tetragonal Ti3CrPt12 (P4/mmm)
functional: r2SCAN meta-GGA
bulk elastic modulus: 249 GPa

triclinic ZnFeSn2O6 (P1)
functional: r2SCAN+U
bulk elastic modulus: 161 GPa

triclinic C22H28CoN2O10 (P-1)
functional: r2SCAN+rVV10
bulk elastic modulus: 14 GPa

CuZr15O32 (P1)
functional: r2SCAN meta-GGA
bulk elastic modulus: 214 GPa

tetragonal TaV2W3 (P4/mmm)
functional: r2SCAN meta-GGA
bulk elastic modulus: 256 GPa

KNbO3 (Pm-3m)
functional: rev-vdW-DF2
bulk elastic modulus: 184 GPa
measured: KNbO3 (orthorhombic, Amm2): bulk modulus = 143 GPa (300 K, isothermal, Murnaghan fit to 12 GPa, high-pressure X-ray diffraction)

LaSc3Se6 (P21/m)
functional: r2SCAN meta-GGA
bulk elastic modulus: 67 GPa

hexagonal SrBe3O4 (P-62c)
functional: r2SCAN meta-GGA
bulk elastic modulus: 148 GPa